Computed values

[DFT (r2SCAN)] Tc2NCl5 (Cmcm, No. 63): unit cell volume = 706.6 Å³, number of formula units Z = 4
[DFT (r2SCAN)] ScAlGe (C2/m, No. 12): unit cell volume = 216.5 Å³, number of formula units Z = 4, volume per atom = 18.04 Å³
[DFT (r2SCAN)] BaTcO3 (P6_3/mmc, No. 194): unit cell volume (Z = 2) = 148.7 Å³
[Stillinger-Weber (force field)] ZnSe (R3m, No. 160): unit cell volume (hexagonal axes, Z = 15) = 683.2 Å³
[revPBE] H3PO4 (P21/c) (remark: it relaxed far from the starting structure): unit cell volume = 435.5 Å³, number of atoms in the cell = 32, volume per atom = 13.61 Å³
[r2SCAN+rVV10] CuHg2AlS4 (I-4, No. 82): unit cell volume = 343.7 Å³, number of atoms in the cell = 16
[r2SCAN+rVV10] Mn2HgSn (C2/m, No. 12): unit cell volume (Z = 4) = 298.4 Å³, volume per atom = 18.65 Å³
[DFT (r2SCAN)] NaMgPt (F-43m, No. 216): unit cell volume = 261.2 Å³, number of atoms in the cell = 12
[PET-MAD-S 1.6+D3(BJ) (machine-learned potential)] InSbSe2Te (R3m, No. 160): unit cell volume (hexagonal axes, 15 atoms) = 414.2 Å³
[rev-vdW-DF2] R-Nb2O5 (C2/m): unit cell volume = 198.5 Å³, number of atoms in the cell = 14
[DFT (r2SCAN)] Sr2RhPtSn4 (Amm2): unit cell volume (16 atoms) = 397.6 Å³
[PET-OMat-S (machine-learned potential)] Mg2HgZn2S5 (R3m): unit cell volume (hexagonal axes) = 678.6 Å³, number of atoms in the cell = 30
[SCAN] Ti2RuRh (Fm-3m, No. 225): unit cell volume (16 atoms) = 229.0 Å³
[DFT (r2SCAN)] FeAsTe (P2_1/c, No. 14): unit cell volume = 215.0 Å³, number of atoms in the cell = 12
[BEEF-vdW] Nb2Os3Sn2 (R3m): unit cell volume (hexagonal axes, 21 atoms) = 382.2 Å³, volume per atom = 18.20 Å³
[DFT (LDA)] ZrSiC2 (P6_3mc, No. 186): unit cell volume (8 atoms) = 103.3 Å³